DFT results

We ran r2SCAN on CsClF6 (R-3m) and found that its unit cell volume (hexagonal axes, Z = 3) is 421.2 Å³.
We ran MACE-MPA-0+D3(BJ) (machine-learned potential) on TiAgNaRb2Te4 (C222) and found that its unit cell volume (Z = 2) is 638.6 Å³.